- Sr$_4$N$_2$HBr in R$\bar{3}$m, #166, at 300 K: r2SCAN meta-GGA lattice thermal conductivity (a) 5.3 W/(m K), lattice thermal conductivity (b) 5.3 W/(m K), lattice thermal conductivity (c) 1.6 W/(m K)
- double perovskite IrNd$_2$NaO$_6$, at 300 K: r2SCAN meta-GGA lattice thermal conductivity 3.1 W/(m K), isotopically pure lattice thermal conductivity 3.1 W/(m K), lattice thermal conductivity in 100 nm grains 2.3 W/(m K), lattice thermal diffusivity 1.2 mm²/s, isochoric heat capacity 2.57 MJ/(m³ K), heat capacity weighted anharmonic linewidth percent of frequency 2.8
- RhPTe in Pbca, #61, at 600 K: r2SCAN meta-GGA lattice thermal conductivity (a) 9.9 W/(m K), lattice thermal conductivity (b) 11 W/(m K), lattice thermal conductivity (c) 7.8 W/(m K)
- TiMnIrSn intermetallic in F$\bar{4}$3m, #216, at 600 K: r2SCAN meta-GGA lattice thermal conductivity 1.8 W/(m K), isotopically pure lattice thermal conductivity 1.8 W/(m K), lattice thermal conductivity in 100 nm grains 1.5 W/(m K), lattice thermal diffusivity 0.70 mm²/s, isochoric heat capacity 2.57 MJ/(m³ K), heat capacity weighted anharmonic linewidth percent of frequency 6.2
- LiInF$_4$ (lithium indium fluoride) in Pbcn, #60, at 300 K: r2SCAN meta-GGA lattice thermal conductivity (a) 4.3 W/(m K), lattice thermal conductivity (b) 1.8 W/(m K), lattice thermal conductivity (c) 3.6 W/(m K)
- La$_5$B$_4$N$_9$ in Pbcm, #57, at 300 K: r2SCAN meta-GGA lattice thermal conductivity 2.0 W/(m K), isotopically pure lattice thermal conductivity 2.0 W/(m K), lattice thermal conductivity in 100 nm grains 1.6 W/(m K), lattice thermal diffusivity 0.94 mm²/s, isochoric heat capacity 2.08 MJ/(m³ K), heat capacity weighted anharmonic linewidth percent of frequency 2.2
- gamma-diindium triselenide, at 600 K: r2SCAN+rVV10 lattice thermal conductivity 0.70 W/(m K), isotopically pure lattice thermal conductivity 0.70 W/(m K), lattice thermal conductivity in 100 nm grains 0.53 W/(m K), lattice thermal diffusivity 0.49 mm²/s, isochoric heat capacity 1.42 MJ/(m³ K), heat capacity weighted anharmonic linewidth percent of frequency 6.9
- K$_2$Mn$_3$V$_2$O$_{11}$C in P6$_3$/m, #176, at 600 K: r2SCAN+U lattice thermal conductivity (a) 1.4 W/(m K), lattice thermal conductivity (b) 1.4 W/(m K), lattice thermal conductivity (c) 1.5 W/(m K)
- tetragonal CuCoAlO4 in P4_122, T = 600 K: r2SCAN+U lattice thermal conductivity (a) 12 W/(m K), lattice thermal conductivity (b) 12 W/(m K), lattice thermal conductivity (c) 13 W/(m K)
- MnCaSi$_2$O$_6$ in C2/c, #15, at 600 K: r2SCAN+U lattice thermal conductivity 3.1 W/(m K), isotopically pure lattice thermal conductivity 3.1 W/(m K), lattice thermal conductivity in 100 nm grains 2.8 W/(m K), lattice thermal diffusivity 0.98 mm²/s, isochoric heat capacity 3.16 MJ/(m³ K), heat capacity weighted anharmonic linewidth percent of frequency 3.9
- Mn$_2$Pd$_3$O$_8$ (manganese palladium oxide) in C2/m, #12, at 600 K: r2SCAN+U lattice thermal conductivity 7.7 W/(m K), isotopically pure lattice thermal conductivity 7.8 W/(m K), lattice thermal conductivity in 100 nm grains 5.2 W/(m K), lattice thermal diffusivity 2.4 mm²/s, isochoric heat capacity 3.26 MJ/(m³ K), heat capacity weighted anharmonic linewidth percent of frequency 2.3
- Sr$_4$AlRuO$_8$ (strontium aluminum ruthenium oxide) in Cmmm, #65, at 300 K: r2SCAN meta-GGA lattice thermal conductivity (a) 7.3 W/(m K), lattice thermal conductivity (b) 6.4 W/(m K), lattice thermal conductivity (c) 7.2 W/(m K)
- AgMnLa$_2$As$_2$O$_2$ in P$\bar{4}$m2, #115, at 600 K: r2SCAN meta-GGA (remark: metallic, and in good metals electrons carry most of the heat; the lattice part leaves out scattering by electrons, so may be too high) lattice thermal conductivity 1.6 W/(m K), isotopically pure lattice thermal conductivity 1.6 W/(m K), lattice thermal conductivity in 100 nm grains 1.4 W/(m K), lattice thermal diffusivity 0.79 mm²/s, isochoric heat capacity 2.07 MJ/(m³ K), heat capacity weighted anharmonic linewidth percent of frequency 7.1
- V$_2$SiO$_4$ in Pnma, #62, at 300 K: r2SCAN+U lattice thermal conductivity (a) 16 W/(m K), lattice thermal conductivity (b) 20 W/(m K), lattice thermal conductivity (c) 25 W/(m K)
- NdHo$_3$S$_6$ (neodymium holmium sulfide) in P2$_1$/m, #11, at 300 K: r2SCAN meta-GGA lattice thermal conductivity 3.5 W/(m K), isotopically pure lattice thermal conductivity 3.5 W/(m K), lattice thermal conductivity in 100 nm grains 2.3 W/(m K), lattice thermal diffusivity 2.1 mm²/s, isochoric heat capacity 1.64 MJ/(m³ K), heat capacity weighted anharmonic linewidth percent of frequency 1.8
- Sr2Bi2O2Te3 in C2/m, at 300 K: r2SCAN+rVV10 lattice thermal conductivity 1.6 W/(m K), isotopically pure lattice thermal conductivity 1.6 W/(m K), lattice thermal conductivity in 100 nm grains 1.3 W/(m K), lattice thermal diffusivity 1.1 mm²/s, isochoric heat capacity 1.39 MJ/(m³ K), heat capacity weighted anharmonic linewidth percent of frequency 1.9